Q: What does DFT-r2SCAN give for In3Zn3Pt2PdZr3 [#44]?
A: The volume of the conventional unit cell (24 atoms) is 428.7 Å³.

Q: What does DFT-PBEsol give for the Sc-Ru-Au compound Sc2RuAu [#225]?
A: The volume of the conventional unit cell is 276.6 Å³ and the number of atoms in the cell is 16.

Task: estimate the DFT-r2SCAN result for AgHgGe2O6 [C2/c].
Answer: volume of the conventional unit cell (40 atoms) 556.8 Å³

Q: What does rigid-ion Morse (force field) give for ordered Mg1.5Zn0.5SnO4 [#166]?
A: The volume of the conventional unit cell (hexagonal axes, 42 atoms) is 483.3 Å³.

Q: What does SevenNet-0 (machine-learned potential) give for LaScAl2O6 (lanthanum scandium aluminum oxide) [#155]?
A: The volume of the conventional unit cell (hexagonal axes, 30 atoms) is 314.9 Å³ and the volume per atom is 10.50 Å³.

Q: What does DFT-PBEsol give for ZrN (zirconium nitride) [#194]?
A: The volume of the conventional unit cell (Z = 2) is 49.13 Å³.

Q: What does SevenNet-l3i5 (machine-learned potential) give for RbCuScN2 (rubidium copper scandium nitride) [#115]?
A: The volume of the conventional unit cell (5 atoms) is 95.75 Å³.

Q: What does DFT-HSE06 give for NaYTe4O10 [P42/nbc]?
A: The volume of the conventional unit cell is 1077 Å³, the number of formula units Z is 4 and the volume per atom is 16.83 Å³.

Task: estimate the PET-OMAD-S (machine-learned potential) result for the Sc-Ir-Ru-Pt compound Sc6IrRuPt4 [#12].
Answer: volume of the conventional unit cell 403.5 Å³ and number of atoms in the cell 24

Q: What does r2SCAN+SOC give for Li3NbTe4 [P-43m]?
A: The volume of the conventional unit cell (Z = 1) is 291.9 Å³ and the volume per atom is 36.49 Å³.

Task: estimate the DFT-r2SCAN result for Zr4TiS5 (zirconium titanium sulfide) [#12].
Answer: volume of the conventional unit cell 383.4 Å³ and number of formula units Z 2

Q: What does DFT-r2SCAN give for Ni3Ge (nickel germanide) [#225]?
A: The volume of the conventional unit cell (Z = 4) is 177.3 Å³.

Q: What does DFT-PBEsol give for 2H-SiC [#186]?
A: The volume of the conventional unit cell is 41.36 Å³ and the number of atoms in the cell is 4.

Q: What does PET-OMat-S (machine-learned potential) give for Al6GaN3As4 [#12]?
A: The volume of the conventional unit cell (28 atoms) is 445.8 Å³ and the volume per atom is 15.92 Å³.

Task: estimate the rigid-ion Morse (force field) result for BaZnO2 [P3121].
Answer: volume of the conventional unit cell (Z = 3) 204.9 Å³

Task: estimate the DFT-r2SCAN result for the La-Pd compound LaPd2 [#227].
Answer: volume of the conventional unit cell (24 atoms) 479.8 Å³

Q: What does DFT-PBEsol give for Ru2BH [#194]?
A: The volume of the conventional unit cell is 70.88 Å³ and the number of atoms in the cell is 8.

Task: estimate the DFT-r2SCAN result for YBiO4 [P2/c].
Answer: volume of the conventional unit cell (12 atoms) 157.8 Å³

Task: estimate the r2SCAN+rVV10 result for AgScCr2O8·2H2O [#2].
Answer: volume of the conventional unit cell (Z = 1) 195.5 Å³ and volume per atom 10.86 Å³

Task: estimate the HSE06+D3 result for TlI-type SnS.
Answer: volume of the conventional unit cell (8 atoms) 180.7 Å³

Task: estimate the DFT-r2SCAN result for the Au-Al compound Au13Al5 [#12].
Answer: volume of the conventional unit cell 607.7 Å³ and number of atoms in the cell 36

Task: estimate the r2SCAN+rVV10 result for HgNa2OBr2 [#63].
Answer: volume of the conventional unit cell 618.5 Å³, number of atoms in the cell 24 and volume per atom 25.77 Å³

Q: What does BEEF-vdW give for Al [#166]?
A: The volume of the conventional unit cell (hexagonal axes) is 851.6 Å³, the number of atoms in the cell is 36 and the volume per atom is 23.66 Å³.

Task: estimate the PET-OMAD-S (machine-learned potential) result for Pb2SeS [P4/mmm].
Answer: volume of the conventional unit cell 108.4 Å³ and number of atoms in the cell 4

Task: estimate the r2SCAN+U result for MnInB2F8 [#164].
Answer: volume of the conventional unit cell 192.1 Å³ and number of atoms in the cell 12

Q: What does r2SCAN+U give for Cs2NaNiF6 (cesium sodium nickel fluoride) [#12]?
A: The volume of the conventional unit cell (Z = 4) is 665.2 Å³.

Q: What does optB88-vdW give for PdSe2Br6 [#2]?
A: The volume of the conventional unit cell is 256.4 Å³, the number of atoms in the cell is 9 and the volume per atom is 28.49 Å³.

Task: estimate the vdW-DF result for the Li-Y-Au-Al compound LiYAuAl [#216].
Answer: volume of the conventional unit cell (16 atoms) 309.3 Å³

Q: What does DFT-PBEsol give for B2CTe [#122]?
A: The volume of the conventional unit cell (Z = 4) is 181.9 Å³.

Q: What does r2SCAN+U give for Ti3O4 (titanium oxide) [#14]?
A: The volume of the conventional unit cell (28 atoms) is 291.8 Å³ and the volume per atom is 10.42 Å³.

Task: estimate the r2SCAN+U result for Si2TeO7 [#163].
Answer: volume of the conventional unit cell 273.2 Å³, number of atoms in the cell 20 and volume per atom 13.66 Å³

Task: estimate the DFT-r2SCAN result for InRu2P [Cmcm].
Answer: volume of the conventional unit cell 245.4 Å³ and number of formula units Z 4